According to HSE06, Co2BiCu2In (space group P3m1) has a net magnetic moment of 0.53 μB/atom.
At the r2SCAN level, orthorhombic MgPd4Ti (space group No. 65) shows a volume of 15.3 Å³/atom.
At the r2SCAN level, LaMg2InSn (space group I4mm) shows a mean interband ε2 from 800 to 2500 nm of 29.
At the HSE06 with spin–orbit coupling level, electrons in trigonal Cu2Mg2Sb4Sr3 (space group No. 164) shows a Seebeck coefficient at 900 K (doping 1e+18 per cm³) of -64 μV/K, a Seebeck coefficient at 900 K (doping 1e+19 per cm³) of -441 μV/K, a Seebeck coefficient at 900 K (doping 1e+20 per cm³) of -290 μV/K and a Seebeck coefficient at 900 K (doping 1e+21 per cm³) of -130 μV/K.
At the r2SCAN level, cubic Be4IrLu (space group No. 216) shows a density of 9.81 g/cm³ and a cohesive energy of 4.96 eV/atom.
According to r2SCAN+rVV10 and r2SCAN, orthorhombic CaCl2 (space group No. 58) has an electron Frohlich coupling of 4.41, an electron polaron binding of 148 meV, an electron polaron mass of 2.8 m_e and a mean longitudinal polar phonon of 32 meV.
At the rSCAN level, rhombohedral Al2Mg3Se6 (space group No. 146) shows a hole mass (harmonic mean over directions) of 1.562 m_e.
At the LDA level, rock-salt GaN ((111) in-plane biaxial strain of -3%, no out-of-plane cell relaxation) (remark: doubtful: the pseudopotential, basis or grid may have caused an error) shows a lowest optical phonon at the zone centre (negative if imaginary) of 398.9 cm⁻¹.